Calculated properties

| Compound | Symmetry | Method | Remark | Total spin moment [μB/formula unit] |
|---|---|---|---|---|
| Fe4PdPtB4 | P4/m | r²SCAN+SOC | another spin order may be lower | 10.43 |